PBE gives a two-dimensional structure of HfTiS2Se2 (uniaxially strained by +0.8% along a shortest lattice vector) an E(ε) − E(0) of 0.344 meV/atom and an in-plane uniaxial stress (+ tensile, − compressive) of 0.516 N/m.

PBE gives HfTiSi2O8 (Pm, No. 6) (ε_biax = -2% in the (001) plane) an E(ε) − E(0) of 9.301 meV/atom and a mean in-plane stress (negative in compression) of -7.433 GPa.

CHGNet 0.3.0+D3(BJ) (machine-learned potential) predicts that Al4Te2SeS (P3m1, No. 156) (ε_biax = -1.5% in the (0001) plane) has an E(ε) − E(0) of 2.021 meV/atom and a mean in-plane stress (negative in compression) of -0.914 GPa.

CHGNet 0.3.0+D3(BJ) (machine-learned potential) gives LiI (Fm-3m, No. 225) (ε_biax = -1.5% in the (001) plane) an E(ε) − E(0) of 1.977 meV/atom and a mean in-plane stress (negative in compression) of -0.786 GPa.

GFN1-xTB (tight binding) predicts that zinc-blende SiGe (F-43m, No. 216) (ε_biax = -1% in the (001) plane) has an E(ε) − E(0) of 1.705 meV/atom and a mean in-plane stress (negative in compression) of -1.193 GPa.

r2SCAN gives rock-salt LiCl (Fm-3m, No. 225) (+3% (110) biaxial strain, out-of-plane dimension fixed) (remark: doubtful) an E(ε) − E(0) of 8.186 meV/atom.

CHGNet 0.3.0 (machine-learned potential) predicts that InP (under uniaxial strain of -1.5% in the [001] direction) has an E(ε) − E(0) of 0.425 meV/atom and a uniaxial stress σ (positive in tension) of -0.197 GPa.

r2SCAN gives hcp Ag (P6_3/mmc, No. 194) (ε_biax = +1% in the (0001) plane) (remark: doubtful) an E(ε) − E(0) of 1.683 meV/atom.

PET-OMAD-S (machine-learned potential) gives rock-salt ScAs (Fm-3m, No. 225) (ε_biax = +2% in the (001) plane) an E(ε) − E(0) of 10.21 meV/atom and a mean in-plane stress (negative in compression) of 3.864 GPa.

Stillinger-Weber (force field) gives zinc-blende CdS (F-43m) (+1.5% biaxial strain in the (001) plane) an E(ε) − E(0) of 4.038 meV/atom and a mean in-plane stress (negative in compression) of 1.702 GPa.

PBEsol+D3 predicts that tetragonal rutile SnO2 (-3% (001) biaxial strain, out-of-plane dimension fixed) has an E(ε) − E(0) of 28.22 meV/atom and a mean in-plane stress (negative in compression) of -13.16 GPa.

LDA predicts that TiSiC2 (P-4m2, No. 115) (ε_biax = -1.6% in the (110) plane) has an E(ε) − E(0) of 3.678 meV/atom and a mean in-plane stress (negative in compression) of -3.333 GPa.

PET-MAD-S 1.6 (machine-learned potential) predicts that CdTe (ε_biax = +2% in the (001) plane) has an E(ε) − E(0) of 2.477 meV/atom and a mean in-plane stress (negative in compression) of 0.637 GPa.

EAM (force field) gives β′-MgAg (+2.4% (110) biaxial strain, out-of-plane dimension fixed) an E(ε) − E(0) of 11.33 meV/atom and a mean in-plane stress (negative in compression) of 3.578 GPa.

GFN1-xTB (tight binding) predicts that Ga3Al3NP5 (Cm, No. 8) (ε = +3% along [010], all other strain components zero) has an E(ε) − E(0) of 6.753 meV/atom and a uniaxial stress σ (positive in tension) of 3.438 GPa.

PET-MAD-S 1.6 (machine-learned potential) predicts that KZnSb (P-6m2, No. 187) (ε_biax = +4.5% in the (0001) plane) has an E(ε) − E(0) of 37.26 meV/atom and a mean in-plane stress (negative in compression) of 3.835 GPa.

GFN1-xTB (tight binding) gives hcp Ti (-2.4% (0001) biaxial strain, out-of-plane dimension fixed) an E(ε) − E(0) of 24.23 meV/atom and a mean in-plane stress (negative in compression) of -9.903 GPa.

PBE gives ZnO (ε_biax = -1.6% in the (0001) plane) an E(ε) − E(0) of 4.392 meV/atom and a mean in-plane stress (negative in compression) of -3.462 GPa.

HSE06 gives SnGeTi2O8 (Pmmm, No. 47) (ε = +1.6% along [001], all other strain components zero) (remark: doubtful: it includes the strain energy of another functional's geometry) an E(ε) − E(0) of 5.620 meV/atom.

PBE gives AgY2Ge2 (P4/mbm, No. 127) (ε_biax = +2% in the (100) plane) an E(ε) − E(0) of 7.142 meV/atom and a mean in-plane stress (negative in compression) of 2.679 GPa.

PBE predicts that Ba2ZrTiO6 (Pmm2, No. 25) (ε_biax = +2% in the (001) plane) has an E(ε) − E(0) of 9.792 meV/atom and a mean in-plane stress (negative in compression) of 5.525 GPa.

PET-OMat-S (machine-learned potential) predicts that cubic BAs (ε_biax = -1.6% in the (111) plane) has an E(ε) − E(0) of 8.013 meV/atom and a mean in-plane stress (negative in compression) of -5.863 GPa.

PET-OMat-S+D3(BJ) (machine-learned potential) predicts that antifluorite Rb2Se (Fm-3m, No. 225) (-2.25% (001) biaxial strain, out-of-plane dimension fixed) has an E(ε) − E(0) of 4.870 meV/atom and a mean in-plane stress (negative in compression) of -0.860 GPa.

PBE predicts that Mo2C (Pbcn, No. 60) (ε_biax = +1% in the (001) plane) (remark: doubtful: it includes the strain energy of another functional's geometry) has an E(ε) − E(0) of -7.777 meV/atom.

SevenNet-0 (machine-learned potential) gives IrO2 (P42/mnm) (+1.2% biaxial strain in the (001) plane) an E(ε) − E(0) of 2.286 meV/atom and a mean in-plane stress (negative in compression) of 2.823 GPa.

rigid-ion Morse (force field) gives MgZnO2 (R-3m, No. 166) (ε = +1.6% along [1-100], all other strain components zero) an E(ε) − E(0) of 2.326 meV/atom and a uniaxial stress σ (positive in tension) of 4.928 GPa.

PET-OMAD-S (machine-learned potential) gives CrB-type CaSi (ε_biax = +0.8% in the (001) plane) an E(ε) − E(0) of 1.052 meV/atom and a mean in-plane stress (negative in compression) of 0.884 GPa.

MEAM (force field) gives TiN (under uniaxial strain of -3.6% in the [110] direction) an E(ε) − E(0) of 20.64 meV/atom and a uniaxial stress σ (positive in tension) of -19.71 GPa.

PET-MAD-S 1.6 (machine-learned potential) gives SnSi3 (P3m1) (+2% biaxial strain in the (0001) plane, other dimensions held) an E(ε) − E(0) of 9.871 meV/atom and a mean in-plane stress (negative in compression) of 3.222 GPa.

PET-OMAD-S (machine-learned potential) predicts that BaSrSi4 (I-4m2, No. 119) (ε_biax = +0.75% in the (001) plane) has an E(ε) − E(0) of 0.788 meV/atom and a mean in-plane stress (negative in compression) of 0.693 GPa.

revPBE predicts that KLaTe2 (R-3m, No. 166) (ε = +3% along [1-100], all other strain components zero) has an E(ε) − E(0) of 5.082 meV/atom and a uniaxial stress σ (positive in tension) of 1.294 GPa.

PBEsol predicts that NaZnSb (P4/nmm, No. 129) (ε_biax = -2% in the (001) plane) has an E(ε) − E(0) of 4.666 meV/atom and a mean in-plane stress (negative in compression) of -1.703 GPa.